Sb2SiTe4 (space group R-3m)
functional: r2SCAN
unit-cell volume (hexagonal axes, Z = 3): 658.1 Å³
volume per atom: 31.34 Å³

TaW8 (space group I4/mmm)
functional: r2SCAN
volume of the conventional unit cell: 290.0 Å³
number of atoms in the cell: 18
volume per atom: 16.11 Å³

tetragonal Sc4IrPd3 (space group P4/mmm)
functional: r2SCAN
cell volume V: 140.1 Å³
number of formula units Z: 1

LiAlGe (space group F-43m)
functional: PBEsol
volume of the unit cell (12 atoms): 214.1 Å³